Calculated properties

1. As1 Ge1 Zr2 (R-3m): r2SCAN meta-GGA colour CIELAB (L*) 77, colour CIELAB (a*) -8, colour CIELAB (b*) 5, colour CIELAB (C*) 9
2. Ga5 Zn2 (C2/c): r2SCAN meta-GGA colour CIELAB (L*) 92, colour CIELAB (a*) 0.00, colour CIELAB (b*) -2, colour CIELAB (C*) 2
3. H4 Nb5 (I4/m): r2SCAN meta-GGA colour CIELAB (L*) 78, colour CIELAB (a*) 0.00, colour CIELAB (b*) 3, colour CIELAB (C*) 3
4. silver indium diselenide (P3m1): r²SCAN+rVV10 colour CIELAB (L*) 57, colour CIELAB (a*) 0.00, colour CIELAB (b*) -7, colour CIELAB (C*) 7
5. Al1 Au2 Ba1 (P6₃/mmc): r2SCAN meta-GGA colour CIELAB (L*) 82, colour CIELAB (a*) -7, colour CIELAB (b*) 17, colour CIELAB (C*) 18
6. LiMg2Tl (Fm-3m): r2SCAN meta-GGA colour CIELAB (L*) 89, colour CIELAB (a*) -2, colour CIELAB (b*) -3, colour CIELAB (C*) 4
7. Ga1 Ge4 La2 Zn3 (P-4m2): r2SCAN meta-GGA colour CIELAB (L*) 83, colour CIELAB (a*) -1, colour CIELAB (b*) 2, colour CIELAB (C*) 2
8. Hf2TaZn6 (P6/mmm): r2SCAN meta-GGA colour CIELAB (L*) 75, colour CIELAB (a*) 2, colour CIELAB (b*) 3, colour CIELAB (C*) 4
9. C36 MgNi2 (P63/mmc): r2SCAN meta-GGA colour CIELAB (L*) 83, colour CIELAB (a*) 0.00, colour CIELAB (b*) 6, colour CIELAB (C*) 6
10. As1 Dy1 Pd1 (Pnma): r2SCAN meta-GGA colour CIELAB (L*) 74, colour CIELAB (a*) 0.00, colour CIELAB (b*) 2, colour CIELAB (C*) 2
11. Ca2Pt2Ga (Immm): r2SCAN meta-GGA colour CIELAB (L*) 76, colour CIELAB (a*) -5, colour CIELAB (b*) 8, colour CIELAB (C*) 10
12. Ca2 Pd6 Sn1 (C2/m): r2SCAN meta-GGA colour CIELAB (L*) 80, colour CIELAB (a*) -1, colour CIELAB (b*) 4, colour CIELAB (C*) 4